compound  symmetry  theory  remark  V/N [Å³ per atom]
Mg14CoVO16  P4/mmm  r2SCAN+U  -  9.4
tetragonal BiCa2Cl  I41/amd, tetragonal  r2SCAN  -  30.7
orthorhombic WTaCN  Pmm2, orthorhombic  r2SCAN  -  10.6
La2Sc2Ge2O  I4/mmm  r2SCAN  -  21.9
monoclinic ZrGaInZnN4  Pm, monoclinic  HISS+SOC  -  13.3
triclinic NbRuGaO6  P-1, triclinic  r2SCAN+U  -  10.8
NpPt2Ge2  I4/mmm  r2SCAN  not the ground state; doubtful: it relaxed to a cell whose proportions differ from the given one's by over 8%  18.9
tetragonal AlCo2U2  P4/mbm, tetragonal  r2SCAN  -  17.2